DFT results

compound; symmetry; functional; remark; result; measured
Al2Be3C3; P6_3/mmc; r2SCAN+rVV10; -; "density 2.75 g/cc; energy above the lowest-energy combination of other phases 88 meV atom⁻¹; cohesive energy of the solid 5.46 eV atom⁻¹"; -
Al2O5Ti; P-1; r²SCAN; -; "density 4.05 g/cc; energy above the lowest-energy combination of other phases 16 meV atom⁻¹; cohesive energy of the solid 6.56 eV atom⁻¹"; Al2O5Ti (Cmcm): density = 3.73 g/cm³ (298 K)
Ru3Ta2Zr; P4/mmm; r²SCAN; -; "density 12.74 g/cc; mean nearest-neighbour distance 2.713 Å; a-axis lattice constant 3.109 Å; c-axis lattice parameter 10.20 Å; ⟨dNN⟩ (Ta site, 8-fold coordination) 2.700 Å"; -
Pd3Rh2Ti4; C2/m; r²SCAN; -; density 8.77 g/cc; -
rutile CrO2; P4_2/mnm; r²SCAN; -; "density 4.93 g/cc; DOS at the Fermi level 0.14 per eV per atom"; density = 4.89 g/cm³ (rutile, X-ray density)
Rb3Nb8O12; I4mm; r²SCAN; -; "density 5.77 g/cc; energy above the lowest-energy combination of other phases 64 meV atom⁻¹; cohesive energy of the solid 6.13 eV atom⁻¹; DOS at the Fermi level 0.20 per eV per atom"; -
IrMoO4; P2/c; r2SCAN+U; -; "density 8.88 g/cc; DOS at the Fermi level 0.141 per eV per atom"; -
MgNaO6WY; P2_1; r²SCAN; -; "density 6.05 g/cc; energy above the lowest-energy combination of other phases -14 meV atom⁻¹; cohesive energy of the solid 6.11 eV atom⁻¹"; -
amorphous Sb26Ge18Se56; -; r2SCAN+rVV10; a learned potential made the glass; density 4.93 g/cc; -
La2YRhO6; P4/mcc; r²SCAN; -; "density 6.84 g/cc; energy above the lowest-energy combination of other phases 163 meV atom⁻¹; cohesive energy of the solid 6.37 eV atom⁻¹"; -
Sc2GeO5; C2/c; r²SCAN; -; "density 3.97 g/cc; energy above the lowest-energy combination of other phases -7 meV atom⁻¹; cohesive energy of the solid 6.39 eV atom⁻¹"; -
HfV2O7; Pa-3; r2SCAN+U; -; "density 3.73 g/cc; energy above the lowest-energy combination of other phases -39 meV atom⁻¹"; -
La4PZn5; P-1; r²SCAN; -; "density 6.19 g/cc; energy above the lowest-energy combination of other phases 27 meV atom⁻¹; cohesive energy of the solid 3.29 eV atom⁻¹; DOS at the Fermi level 0.77 per eV per atom"; -
BaBiCs; F-43m; r2SCAN+rVV10; -; "density 5.58 g/cc; energy above the lowest-energy combination of other phases 246 meV atom⁻¹; cohesive energy of the solid 2.53 eV atom⁻¹"; -
Ni4B; R-3m; r²SCAN; -; "density 8.124 g/cc; mean nearest-neighbour distance 2.044 Å; a-axis lattice constant 4.989 Å; c-axis lattice parameter 13.97 Å; average distance from the Ni site to its first coordination shell 2.303 Å"; -
ordered Ga1.25Al0.75NAs; R3m; r²SCAN; -; "density 4.933 g/cc; mean nearest-neighbour distance 2.114 Å; a-axis lattice constant 3.584 Å; c-axis lattice parameter 71.28 Å; ⟨dNN⟩ (As site, 4-fold coordination) 2.349 Å"; -